formula & space group & functional & unit-cell volume (Z = 4) [Å³] & volume per atom [Å³] \\
\hline
GeSi$_{2}$N$_{4}$ & Cc & PET-OMAD-S (machine-learned potential) & 284.4 & 10.16 \\